First-principles data

Within r2SCAN, orthorhombic AuRh3Zr4 (Imm2, No. 44) is found to have a mean interband ε2 from 800 to 2500 nm of 39.

Within r2SCAN, cubic Ta4Ba3O12 (Im-3m, No. 229) is found to have an elastic constant (C11) of 411 GPa, an elastic constant (C12) of 101 GPa and an elastic constant (C44) of 101 GPa.

Within r2SCAN with HSE06 band edges, Ni_Sn in monoclinic SnCdCu2Se3S (Cm, No. 8) is found to have a transition level above valence band (0/-1) of 0.36 eV and a transition level below conduction band (0/-1) of 0.37 eV.

Within r2SCAN+U, monoclinic HfMn2F8 (C2/m, No. 12) is found to have a bulk over shear modulus of 2.27, a longitudinal sound speed of 3.84 km/s, a transverse sound speed of 2.02 km/s, a mean sound speed of 2.26 km/s, a Debye temperature of 286 K and a minimum lattice thermal conductivity of 0.79 W/(m K).